First-principles data

Q: What does GGA-PBEsol give for L12 YPt3 (Pm-3m)?
A: The volume of the conventional unit cell (4 atoms) is 66.98 Å³.

Task: estimate the r²SCAN result for Mg2Ta7V2Be32C26 (R3m).
Answer: cell volume V (hexagonal axes, Z = 3) 1685 Å³

Q: What does rev-vdW-DF2 give for B5 N8 Sc3 (Pmm2)?
A: The volume of the conventional unit cell (Z = 1) is 158.7 Å³.

Q: What does r²SCAN give for Ir1 Pt5 Sn2 (I4mm)?
A: The volume of the conventional unit cell (16 atoms) is 259.7 Å³.

Q: What does r²SCAN give for ZnIn2O4 (Imma)?
A: The unit cell volume (28 atoms) is 353.9 Å³.

Q: What does PET-OMat-S (machine-learned potential) give for Pd8 Te1 (I4/mmm)?
A: The volume of the unit cell (Z = 2) is 286.9 Å³.

Q: What does GGA-PBEsol give for Sc2 Zn1 (I4/mmm)?
A: The unit cell volume is 120.7 Å³ and the number of atoms in the cell is 6.

Task: estimate the optB88-vdW result for Cu1 F6 Rb1 (R-3m).
Answer: conventional cell volume (hexagonal axes) 361.2 Å³, number of atoms in the cell 24 and volume per atom 15.05 Å³

Task: estimate the r2SCAN+rVV10 result for Al1 Ba1 Pt1 (P4/nmm).
Answer: cell volume 157.3 Å³, number of atoms in the cell 6 and volume per atom 26.21 Å³

Q: What does r²SCAN give for Mg1 S2 Se2 Zn3 (C2)?
A: The unit-cell volume is 350.4 Å³ and the number of formula units Z is 2.

Q: What does GGA-PBEsol give for YTaNbGe2 (F222) (remark: doubtful: it relaxed to a cell whose proportions differ from the given one's by over 8%)?
A: The unit cell volume is 380.1 Å³, the number of atoms in the cell is 20 and the volume per atom is 19.00 Å³.

Q: What does r²SCAN give for Ba1 Ge2 O7 Zn2 (Cmcm)?
A: The unit-cell volume is 725.8 Å³ and the number of formula units Z is 4.

Q: What does MS1 give for Al1 Mo1 V2 (P42/mmc)?
A: The volume of the unit cell (Z = 2) is 113.9 Å³.

Task: estimate the rVV10 result for Ge8H24N6NiO4 (P-1).
Answer: unit-cell volume (43 atoms) 525.4 Å³

Q: What does r2SCAN+U give for Mn1 O4 Ru2 (I41md)?
A: The unit-cell volume (28 atoms) is 313.9 Å³.

Task: estimate the PET-OMAD-S (machine-learned potential) result for Pb2 S1 Se1 (P4mm).
Answer: conventional cell volume 108.5 Å³, number of formula units Z 1 and volume per atom 27.12 Å³